Within HISS, LaScGa$_2$ (space group Cmmm) is found to have a cell volume (Z = 2) of 179.9 Å³ and a volume per atom of 22.49 Å³.
γ-Si$_3$N$_4$ was studied in DFT-PBEsol, where its unit cell volume (56 atoms) equals 464.3 Å³.
ZrNiZnAl (space group P$\bar{3}$m1) was studied in HSE12s+SOC, where its volume of the unit cell (Z = 2) equals 125.3 Å³.
Within DFT (LDA), RbTaSe2 (space group P-6m2) is found to have a volume of the unit cell of 89.00 Å³ and a number of atoms in the cell of 4.
Within DFT (r2SCAN), K3NaPb2O6 (space group C2/m) is found to have a volume of the conventional unit cell of 367.7 Å³ and a number of atoms in the cell of 24.
Within DFT-PBEsol, Ti$_5$CuAl$_4$ (space group P4/mmm) is found to have a volume of the unit cell of 153.5 Å³ and a number of formula units Z of 1.
Within DFT (r2SCAN), TaRu$_3$B (space group Pm$\bar{3}$m) is found to have a cell volume of 66.30 Å³ and a number of atoms in the cell of 5.
Within MACE-MPA-0 (machine-learned potential), Pr$_2$MgSnO$_6$ (space group P4/mmm) is found to have a cell volume of 128.9 Å³ and a number of formula units Z of 1.
Within DFT-PBEsol, ordered Zn$_{0.5}$Cd$_{0.5}$GeAs$_2$ (space group I$\bar{4}$) is found to have a conventional cell volume (16 atoms) of 379.3 Å³.
Within DFT (r2SCAN), Cr3Se8 (space group R-3) is found to have a cell volume (hexagonal axes) of 690.4 Å³, a number of formula units Z of 3 and a volume per atom of 20.92 Å³.
SrPb4Se5 (space group Immm) was studied in BEEF-vdW, where its cell volume (Z = 2) equals 623.3 Å³.
BaCaHf$_2$O$_6$ (space group Pmm2) was studied in DFT-PBE, where its unit cell volume equals 144.0 Å³ and its number of formula units Z equals 1.
half-Heusler ScNiSb (space group F-43m) was studied in DFT-PBEsol, where its cell volume V equals 219.9 Å³, its number of formula units Z equals 4 and its volume per atom equals 18.32 Å³.
Al$_4$SiGe$_3$P$_4$ (space group Cm) was studied in hybrid DFT (HSE06), where its cell volume V equals 508.7 Å³, its number of formula units Z equals 2 and its volume per atom equals 21.19 Å³.
Cd$_2$SSe (space group P3m1) was studied in MACE-MPA-0 (machine-learned potential), where its unit cell volume equals 113.0 Å³ and its number of formula units Z equals 1.
Within DFT-PBEsol, GaB3N4 (space group P-43m) is found to have a unit cell volume (8 atoms) of 57.02 Å³.
Li$_2$In$_2$Se$_3$Te (space group C2) was studied in DFT (r2SCAN), where its conventional cell volume equals 447.4 Å³, its number of formula units Z equals 2 and its volume per atom equals 27.96 Å³.
Sr$_2$LiAuO$_4$ (space group P4/mmm) was studied in hybrid DFT (HSE06), where its unit cell volume (8 atoms) equals 111.6 Å³ and its volume per atom equals 13.95 Å³.
InBN2 (space group P3m1) was studied in rMS-RPBEl, where its unit cell volume equals 42.72 Å³, its number of formula units Z equals 1 and its volume per atom equals 10.68 Å³.
Mg$_2$SnSiP$_4$ (space group C2) was studied in MACE-MPA-0 (machine-learned potential), where its volume of the unit cell equals 739.5 Å³, its number of formula units Z equals 4 and its volume per atom equals 23.11 Å³.
Be$_3$MoN$_3$ (space group Cmcm) was studied in GAM, where its conventional cell volume equals 293.9 Å³, its number of atoms in the cell equals 28 and its volume per atom equals 10.50 Å³.
Within DFT (r2SCAN), VCu$_2$Zn (space group Pmmm) is found to have a unit-cell volume (Z = 6) of 298.1 Å³.
TlTaCl6 (space group C2/c) was studied in rev-vdW-DF2, where its cell volume (32 atoms) equals 841.6 Å³.
Within SevenNet-0 (machine-learned potential), Ca$_2$ScIO$_6$ (space group R3) is found to have a unit cell volume (hexagonal axes, 30 atoms) of 425.5 Å³ and a volume per atom of 14.18 Å³.
ZrS2 (space group Fm-3m) was studied in GFN1-xTB (tight binding), where its unit cell volume equals 245.1 Å³ and its number of atoms in the cell equals 12.
Cu2Zn4GeSi (space group P-6m2) was studied in hybrid DFT (HSE06), where its unit cell volume equals 121.4 Å³, its number of formula units Z equals 1 and its volume per atom equals 15.17 Å³.
ZrCuAgSi2 (space group F222) was studied in DFT (r2SCAN), where its volume of the conventional unit cell equals 312.6 Å³ and its number of formula units Z equals 4.
ordered Hg$_{0.6}$Zn$_{0.4}$BeTe$_2$ (space group I$\bar{4}$) was studied in DFT (r2SCAN), where its unit cell volume equals 2164 Å³ and its number of atoms in the cell equals 80.
Within mBEEF, ordered Ta$_{0.5}$Nb$_{0.5}$W$_3$ (space group P4/mmm) is found to have a unit cell volume of 126.4 Å³ and a number of atoms in the cell of 8.
Within vdW-DF3-opt2, AsTeI (space group P63mc) is found to have a volume of the conventional unit cell of 189.1 Å³ and a number of atoms in the cell of 6.
Within hybrid DFT (HSE06), CuNb$_2$O$_6$ (space group P$\bar{1}$) (remark: not the ground state) is found to have a volume of the unit cell (Z = 1) of 112.3 Å³.
ScTiFe4 (space group P63mc) was studied in DFT (r2SCAN), where its unit cell volume equals 168.5 Å³ and its number of atoms in the cell equals 12.